Calculated properties

Q: What does DFT-r2SCAN give for Tb2Mo2C3 [C2/m]?
A: The unit-cell volume is 209.0 Å³, the number of formula units Z is 2 and the volume per atom is 14.93 Å³.

Task: estimate the DFT-r2SCAN result for CsRbPoF6 [F-43m].
Answer: conventional cell volume (36 atoms) 780.5 Å³ and volume per atom 21.68 Å³

Q: What does DFT-r2SCAN give for chalcopyrite-type CuPN2?
A: The conventional cell volume (16 atoms) is 153.0 Å³.

Task: estimate the r2SCAN+rVV10 result for Mg3Rh2Ni [Cmmm].
Answer: unit-cell volume (12 atoms) 171.2 Å³

Task: estimate the SevenNet-l3i5 (machine-learned potential) result for Ti2GaC [R3m].
Answer: volume of the unit cell (hexagonal axes, Z = 3) 164.7 Å³

Task: estimate the BEEF-vdW result for NaZr2AsTe2 [R-3m].
Answer: volume of the unit cell (hexagonal axes, 18 atoms) 461.5 Å³

Q: What does r2SCAN+U+rVV10 give for SrMoO3 [P21/m]?
A: The unit cell volume (20 atoms) is 254.6 Å³ and the volume per atom is 12.73 Å³.

Q: What does DFT-r2SCAN give for HfSiPO2N3 [P21/c]?
A: The unit cell volume is 343.7 Å³ and the number of atoms in the cell is 32.

Task: estimate the r2SCAN+rVV10 result for Cd6TeSe5 [Pmm2].
Answer: cell volume V (Z = 1) 352.1 Å³

Q: What does DFT-r2SCAN give for Cs2Zr5Xe3S10 [C2/m]?
A: The conventional cell volume (40 atoms) is 1101 Å³.

Q: What does MACE-MPA-0+D3(BJ) (machine-learned potential) give for MgS2 [R-3m]?
A: The volume of the unit cell (hexagonal axes) is 178.3 Å³ and the number of atoms in the cell is 9.

Q: What does DFT-r2SCAN give for MoTc2Si [Fm-3m]?
A: The volume of the conventional unit cell is 222.6 Å³ and the number of atoms in the cell is 16.

Task: estimate the rigid-ion Morse (force field) result for Ge3SiO8 [C2/m].
Answer: unit cell volume (24 atoms) 219.3 Å³

Q: What does DFT-PBEsol give for La2AsO2 [I4/mmm]?
A: The cell volume V is 207.4 Å³ and the number of atoms in the cell is 10.

Task: estimate the PET-OMat-S (machine-learned potential) result for BeMg3SeS3 [Cm].
Answer: unit cell volume 346.6 Å³, number of formula units Z 2 and volume per atom 21.66 Å³

Task: estimate the MACE-MPA-0 (machine-learned potential) result for TiAg [Pmma].
Answer: unit cell volume 69.19 Å³ and number of atoms in the cell 4